Computed values

Fe3InO6 (space group R3) / DFT-PBEsol (remark: another spin order may be lower) / magnetic moment per formula unit: 5.0 μB
Ti6Co5Cu (space group Immm) / DFT (LDA) / magnetic moment per formula unit: 0.03 μB
Li2PbCl6 (space group P312) / r²SCAN+rVV10 / magnetic moment per formula unit: 0.00 μB
VMoSe3Te (space group P3m1) / rev-vdW-DF2 / magnetic moment per formula unit: 0.85 μB
LiBa7Ir8F48 (space group P1) / DFT-r2SCAN (remark: the magnetic order is undecided) / magnetic moment per formula unit: 9.00 μB
A15 Mo3Ge / DFT-r2SCAN / magnetic moment per formula unit: 0.00 μB
MnB3 (space group C2/m) / DFT (LDA) (remark: other calculations of this phase find no net moment) / magnetic moment per formula unit: 0.85 μB
Dy2CN2O2 (space group P-3m1) / DFT-PBEsol (remark: other calculations of this phase find no net moment) / magnetic moment per formula unit: 10.00 μB
Mn2Fe5Ni3 (space group P2/m) / rev-vdW-DF2 (remark: doubtful; another spin order may be lower) / magnetic moment per formula unit: 8.78 μB
Ti2Nb2Co5Ni (space group P4/mmm) / DFT-PBEsol (remark: another spin order may be lower) / magnetic moment per formula unit: 3.95 μB
CsScP2Se6 (space group P312) / DFT-r2SCAN / magnetic moment per formula unit: 0.00 μB
Ag2HgSnTeSe3 (space group P1) / optB86b-vdW / magnetic moment per formula unit: 0.00 μB
1T-VS2 (space group P-3m1) / rVV10 / magnetic moment per formula unit: 0.57 μB
Li3InP2 (space group I-42d) / DFT-r2SCAN / magnetic moment per formula unit: 0.00 μB
K2HfRuO6 (space group Fm-3m) / DFT-r2SCAN (remark: another spin order may be lower) / magnetic moment per formula unit: 1.99 μB
CaAu2F12 (space group P-4m2) / r²SCAN+rVV10 / magnetic moment per formula unit: 0.00 μB
Mg4AlTi7O16 (space group P-1) / r²SCAN+U (remark: the magnetic order is undecided) / magnetic moment per formula unit: 1.00 μB
CoCuO4 (space group I41md) / PBEsol+SOC (remark: another spin order may be lower) / magnetic moment per formula unit: 1.88 μB
Ti3W6Co (space group P4/mmm) / DFT-r2SCAN (remark: the magnetic order is undecided) / magnetic moment per formula unit: 0.46 μB
Cu3O2(SeO4) (space group Cmcm) / r²SCAN+U / magnetic moment per formula unit: 0.00 μB
Sr2EuSbO6 (space group R-3) / DFT-r2SCAN (remark: the magnetic order is undecided) / magnetic moment per formula unit: 6.0 μB
Hf2CoPd3Si4 (space group C222) / DFT (LDA) (remark: doubtful: the smearing may have much effect on the result) / magnetic moment per formula unit: 0.00 μB
Ta3CoGa2C (space group Fd-3m) / DFT-PBE / magnetic moment per formula unit: 0.00 μB
YMnIr (space group Imma) / DFT-r2SCAN / magnetic moment per formula unit: 0.00 μB
thorium tritelluride (space group P21/m) / vdW-DF-cx / magnetic moment per formula unit: 0.00 μB
SrMg3Cd2 (space group P6/mmm) / DFT-r2SCAN / magnetic moment per formula unit: 0.00 μB
Fe2Co2Ni (space group I4mm) / DFT-r2SCAN (remark: another spin order may be lower) / magnetic moment per formula unit: 9.97 μB
FeCo3Ni2Zn2N2 (space group Fmmm) / DFT-r2SCAN (remark: another spin order may be lower) / magnetic moment per formula unit: 6.98 μB
Mn2Zr3S8 (space group C2/m) / DFT-r2SCAN / magnetic moment per formula unit: 0.00 μB
sodium manganese dioxide (space group C2/c) / DFT-r2SCAN / magnetic moment per formula unit: 0.00 μB
LaGaOSe2 (space group Pca21) / DFT-r2SCAN / magnetic moment per formula unit: 0.00 μB
AuTcBr6 (space group C2/m) / r²SCAN+rVV10 / magnetic moment per formula unit: 0.00 μB